Calculated properties

| crystal | space group | case | method | remark | result |
|---|---|---|---|---|---|
| SrIrIn | C2/m | - | DFT-r2SCAN | - | average atomic basin volume of strontium from Bader analysis 19.4 Å³; average atomic basin volume of iridium from Bader analysis 29.2 Å³; average atomic basin volume of indium from Bader analysis 26.5 Å³ |
| rutile tin(IV) oxide | P4_2/mnm | Ni on the Sn site (NiSn) | DFT-HSE06 | - | double donor level (2+/+) above E_v 0.22 eV; double donor level (2+/+) below E_c 2.61 eV; donor level (+/0) above E_v 0.37 eV; donor level (+/0) below E_c 2.47 eV; acceptor level (0/-) above E_v 1.32 eV; acceptor level (0/-) below E_c 1.52 eV |
| reidite (zirconium(IV) silicate) | I4_1/a | Zr on the Si site (ZrSi), growth conditions giving the lowest defect formation energy | r2SCAN with HSE06 band edges | - | formation energy (charge +1, Fermi level at VBM) 0.24 eV; formation energy (charge 0, Fermi level at VBM) 0.95 eV; formation energy (charge -2, Fermi level at VBM) 13.36 eV |
| MnNi3S4 | P-43m | -2.25% (110) biaxial strain | v2-sregTM | - | calculated E_gap 0.00 eV |
| a-Zr–Ir (74 at.% Zr and 26 at.% Ir) | - | - | DFT-r2SCAN | a learned potential made the glass | c_v (harmonic, 100 K) 0.158 J g⁻¹ K⁻¹; c_v (harmonic, 150 K) 0.184 J g⁻¹ K⁻¹; c_v (harmonic, 200 K) 0.196 J g⁻¹ K⁻¹; c_v (harmonic, 250 K) 0.201 J g⁻¹ K⁻¹; c_v (harmonic, 300 K) 0.204 J g⁻¹ K⁻¹; c_v (harmonic, 400 K) 0.208 J g⁻¹ K⁻¹ |
| ordered Bi2Te1.5S1.5 | R3m | p-type conduction | HSE06 with spin–orbit coupling | - | thermopower S with 1e+18 carriers/cm³ at 300 K 43 μV K⁻¹; thermopower S with 1e+19 carriers/cm³ at 300 K 144 μV K⁻¹; thermopower S with 1e+20 carriers/cm³ at 300 K 57 μV K⁻¹ |
| orthorhombic GeSe(001)/trigonal CaMg2As2(0001) | - | - | r2SCAN+rVV10 | - | ideal work of separation 0.52 J/m2; shortest film–substrate distance 2.56 Å; dipole-induced potential shift at the interface 0.93 eV |
| B2 PdAl | Pm-3m | -1% uniaxial strain parallel to [111] | r2SCAN+rVV10 | - | density of states within about 0.2 eV of the Fermi energy 0.297 states/eV per atom; average electron speed at the Fermi level 11.01 10⁵ m/s; E_strained − E_unstrained 1.164 meV atom⁻¹; axial stress under uniaxial loading (tensile positive) -2.712 GPa |
| La4Sn | Imma | - | DFT-r2SCAN | - | density of states at the Fermi level 1.17 per eV per atom |
| Ba3Y2O6 | I4/mmm | - | DFT-r2SCAN | - | VB1–VB2 splitting 0.04 eV |
| melt-quenched amorphous Sn/Ga-doped In2O3 (13 cation % Sn and 8 cation % Ga) | - | - | r2SCAN+rVV10 | a learned potential made the glass | average Z*(Ga) 2.98 e; average Z*(In) 3.28 e; average Z*(O) -2.14 e; average Z*(Sn) 4.03 e |
| Cs3LaI6 | P4_2/m | - | r2SCAN+rVV10 | - | E above hull 0.0 meV atom⁻¹; crystal binding energy relative to isolated atoms 3.34 eV per atom; density 4.49 g/cc; formation energy per atom including spin-orbit coupling -1.793 eV per atom |
| β-(In0.25Ga0.75)2O3/β-Ga2O3, (010) orientation, at the in-plane lattice constant of β-In0.25Ga1.75O3 | - | - | a dielectric-dependent hybrid with spin–orbit coupling | - | conduction band offset E_c(second layer) − E_c(first layer) 0.398 eV; calculated band gap of the first layer 4.45 eV; calculated band gap of the second layer 4.86 eV |
| Ni6InO8 | Fm-3m | - | PBEsol+DMFT | - | largest screened d-shell local moment in the paramagnetic phase 1.667 μB; largest instantaneous d-shell magnetic moment 1.783 μB |
| Mn2FeIr | I4/mmm | - | DFT-r2SCAN | - | calculated band gap in the presence of spin-orbit coupling 0.00 eV |
| zinc-blende indium monophosphide | F-43m | pair made of a vacant In site and C on the P site (VIn–CP) | DFT-HSE06 | C_P–v_In can rearrange into a lower defect | total magnetization for charge state q = -3 1 μB |